Calculated properties

crystal & space group & case & theory & remark & result \\
\hline
cadmium beryllium telluride (CdBe4Te5) & #119 & - & PET-MAD-S 1.6 (machine-learned potential) & - & elastic stiffness c44 39.55 GPa; ν_VRH 0.244; polycrystalline longitudinal elastic wave velocity v_l 4.223 km/s; v_t (polycrystal) 2.457 km/s; elastic Debye temperature θ_D 278.1 K \\
γ-FeSi2 & - & ε_biax = +3.6% in the (001) plane, all other strains zero & DFT (PBEsol) & doubtful: differences from other cells or methods may come from unequal k-meshes, smearings or other settings; without LO-TO splitting & maximum zone-center phonon frequency (no LO-TO splitting) 283 cm^-1 \\
AlCd2PN4 & #31 & - & DFT (r2SCAN) & - & min. optical phonon freq. at Γ (imag. as negative) 79.85 cm^-1 \\
V-Rh-Pt compound V5RhPt4 & #123 & (110) surface, 7.6 Å thick layer & hybrid DFT (HSE06) & - & electron work function 4.76 eV \\
SrGe5Te6 & #12 & - & hybrid DFT (HSE06) & - & formation energy from the elements -0.29 eV/atom \\
silver fluoride (AgF2) & #14 & ε_biax = +1% in the (001) plane & DFT (PBEsol) & - & min. optical phonon freq. at Γ (imag. as negative) 54.64 cm^-1 \\
C11H10N2O6 & #2 & - & r2SCAN+rVV10 & - & ΔE_hull 377 meV/atom; cohesive energy per atom 4.94 eV/atom; volumetric mass density 1.68 g/cm^3 \\
barium aluminum arsenide (Ba3Al2As4) & #62 & - & r2SCAN+rVV10 & - & valence-band separation E_v1 − E_v2 0.00 eV \\